DFT results

Y5Al2As (I4/mcm) by DFT (r2SCAN) -> Vzz(Al) -1.72 ×10²¹ V/m², Al quadrupolar asymmetry parameter ηQ 0.17, size of the Al NMR quadrupolar coupling CQ 6.10 MHz, highest zero-field quadrupole resonance frequency of the Al nuclei 1.82 MHz, Vzz(As) -5.93 ×10²¹ V/m², As quadrupolar asymmetry parameter ηQ 0.00
BaGa4 (I4/mmm) by DFT-PBEsol -> formation energy per atom -0.49 eV per atom
cubic diamond (carbon), defect pair of hydrogen at an interstitial site and a substitutional sulfur dopant by hybrid DFT (HSE06) -> total spin moment for q = +1 0 μB, total spin moment for q = 0 1 μB, total spin moment for q = -1 0 μB
LiSr3OsO6 (R-3c) by DFT (r2SCAN) -> maximum magnetic moment on an individual atom 1.34 μB, spontaneous magnetization 0.00 T, energy by which FM order is favored over the best competing order -40 meV per magnetic atom
F-43m ZnTe(110) on Fm-3m RbBr(110) by r2SCAN+rVV10 -> work of separation per unit area 0.207 J/m^2, d_min (film–substrate) 2.45 Å, interface dipole 1.11 eV
C6O3N6 (P21) by r2SCAN+SOC -> Eg (r2SCAN+SOC) 2.90 eV
Au2SnTe3 (C2/m) by r2SCAN+rVV10 -> N(EF) with SOC 0.44 per eV per atom
Fm-3m MgO(100) on P21/c As2Se3(010) by r2SCAN+rVV10 -> work of separation per unit area 0.38 J/m^2, d_min (film–substrate) 2.89 Å, interface dipole -0.15 eV
Pb3SnS3Se (Cm), neutral Pb vacancy (site 6 of 6), 48-atom cell, from the pure elements by hybrid DFT (HSE06) (remark: doubtful: it includes the strain energy of another functional's geometry) -> formation energy 1.39 eV
NSScZr (R3m) by DFT (r2SCAN) -> number of 3p electrons per sulfur atom in filled states 4.7, sulfur 3p band centre (filled states only, Fermi level at zero) -5.15 eV
CrGaMoTe4 (P2_1/m) by r2SCAN+rVV10 -> mean atomic volume 26.1 Å³ per atom
BaBr5La (C2/c) by r2SCAN+rVV10 -> energy above hull (E_hull) 13 meV/atom, energy of cohesion 4.38 eV per atom, density ρ 5.06 g/cm3